Simulation summary

In2SnSe (space group I-42d) was studied in r2SCAN + SOC (remark: The undoped crystal's own electrons and holes change the coefficient by 10 μV/K or more up to 10¹⁹ per cm³ at 300 K, up to 10²⁰ at 600 K and up to 10²⁰ at 900 K, and the second set's often at heavier doping and lower temperature too. Those values, of which some even have their sign reversed, hang on the gap, and on giving electrons and holes the same relaxation time. r2SCAN can close a real gap), where its intrinsic conductivity normalised by the relaxation time τ at 300 K equals 0.69 ×10¹⁸ per Ω m s, its intrinsic conductivity normalised by the relaxation time τ at 600 K equals 1.7 ×10¹⁸ per Ω m s and its intrinsic conductivity normalised by the relaxation time τ at 900 K equals 3.1 ×10¹⁸ per Ω m s.